Computed values

r2SCAN run on monoclinic Ni11Mg (C2/m, No. 12) finished: smallest nickel–nickel separation d_min = 2.44 Å, shortest Mg–Ni bond length = 2.49 Å
r²SCAN+rVV10 run on ScPoBr (Pmmn) finished: shortest Sc–Br bond length = 2.67 Å, shortest Sc–Po bond length = 2.99 Å
r2SCAN run on triclinic AlGa12Zn3 (P-1, No. 2) finished: shortest Zn–Ga bond length = 2.67 Å, smallest gallium–gallium separation d_min = 2.68 Å, shortest Ga–Al bond length = 2.73 Å
r2SCAN run on tetragonal Sn2Ni4Sr (I4/mcm, No. 140) finished: smallest nickel–nickel separation d_min = 2.49 Å, shortest Ni–Sn bond length = 2.59 Å, shortest Sr–Ni bond length = 3.13 Å
r2SCAN run on tetragonal GaAg2Ca5 (I4/mcm, No. 140) finished: smallest silver–silver separation d_min = 2.76 Å, shortest Ca–Ag bond length = 3.15 Å, shortest Ca–Ga bond length = 3.32 Å
r2SCAN run on B1 InP finished: shortest In–P bond length = 2.75 Å
r²SCAN+rVV10 run on orthorhombic Sb2Te (Cmcm, No. 63) finished: smallest antimony–antimony separation d_min = 3.00 Å, shortest Sb–Te bond length = 3.08 Å
r2SCAN run on tetragonal AlHfSc2 (P4/mmm, No. 123) finished: shortest Sc–Al bond length = 2.97 Å, shortest Sc–Hf bond length = 3.17 Å
r2SCAN run on tetragonal InAuBa2O4 (P4/mmm, No. 123) finished: shortest Au–O bond length = 2.00 Å, shortest In–O bond length = 2.08 Å, shortest Ba–O bond length = 2.83 Å
r²SCAN+U run on Cs2KVOF5 (I4mm) finished: shortest V–O bond length = 1.64 Å, shortest V–F bond length = 1.95 Å, shortest K–F bond length = 2.57 Å, shortest Cs–F bond length = 3.15 Å
r²SCAN+rVV10 run on cubic HgCs2GeCl6 (Fm-3m, No. 225) finished: shortest Ge–Cl bond length = 2.60 Å, shortest Hg–Cl bond length = 2.66 Å, shortest Cs–Cl bond length = 3.72 Å
r2SCAN run on tetragonal Ga2Zn2Sr (I4/mmm, No. 139) finished: smallest zinc–zinc separation d_min = 2.53 Å, shortest Zn–Ga bond length = 2.61 Å, shortest Sr–Zn bond length = 3.28 Å